Computed values

Co3NiSi8 (Pm-3m) by r2SCAN → energy of the highest-frequency phonon mode 52 meV
Cu6Ga6Te5Se7 (P1), (01-1) surface by r²SCAN+rVV10 → surface formation energy 0.58 J/m2
HgPb3STe3 (R3m, no. 160) by PBE0 → V/N 30.8 Å³ per atom
NbYbO4 (C2/c, no. 15), at 300 K by r2SCAN → a-axis lattice thermal conductivity 5.8 W/m-K, lattice contribution to the b-axis thermal conductivity 4.5 W/m-K, lattice part of the thermal conductivity along c 5.7 W/m-K